Computed values

We ran r2SCAN on orthorhombic FrCs3Cl4 [#65] and found that its unit cell volume (Z = 2) is 699.7 Å³ and its volume per atom is 43.73 Å³.
We ran r2SCAN on tetragonal Ti3Ru4Si [#123] and found that its volume of the conventional unit cell is 110.7 Å³ and its number of atoms in the cell is 8.
When hexagonal GdNb2B6 [#194] is calculated with r2SCAN, the unit cell volume (18 atoms) is 182.0 Å³.
We ran HSE06 on orthorhombic Mg4InPTe4 [#36] and found that its unit cell volume (Z = 4) is 1278 Å³ and its volume per atom is 31.96 Å³.
We ran SevenNet-l3i5 (machine-learned potential) on tetragonal Pb2AlNbO6 [#87] and found that its cell volume (20 atoms) is 250.3 Å³.
When cubic Ba3IrO6 [#225] is calculated with r2SCAN, the unit cell volume (Z = 4) is 684.9 Å³.
When rhombohedral BaSrIrGa [#160] is calculated with r2SCAN+rVV10, the cell volume V (hexagonal axes) is 411.2 Å³, the number of formula units Z is 3 and the volume per atom is 34.27 Å³.
When trigonal Ti2Co2NiSi4 [#164] is calculated with MACE-MPA-0 (machine-learned potential), the volume of the unit cell is 127.7 Å³ and the number of atoms in the cell is 9.
We ran r2SCAN on NiSi2 [I4/mcm] and found that its unit cell volume (Z = 4) is 146.1 Å³ and its volume per atom is 12.17 Å³.
When tetragonal TiNb3 [#123] is calculated with PBE, the volume of the conventional unit cell is 71.52 Å³ and the number of formula units Z is 1.
We ran r2SCAN on monoclinic Ca2Rh2In3Sn [#8] and found that its unit cell volume is 355.5 Å³ and its number of formula units Z is 2.
When tetragonal TiWSe5 [#107] is calculated with PBEsol, the unit cell volume is 519.8 Å³ and the number of formula units Z is 2.
When tetragonal SnGe2S5 [#92] is calculated with r2SCAN+rVV10, the volume of the conventional unit cell is 1580 Å³ and the number of atoms in the cell is 64.
We ran r2SCAN on tetragonal CaZrAs2 [#141] and found that its cell volume V is 365.1 Å³ and its number of atoms in the cell is 16.
We ran r2SCAN on YCr2Fe2 [I4/mmm] and found that its volume of the conventional unit cell is 161.1 Å³ and its number of formula units Z is 2.
We ran LDA on Ti2Si [P4/nmm] and found that its unit-cell volume is 89.20 Å³ and its number of formula units Z is 2.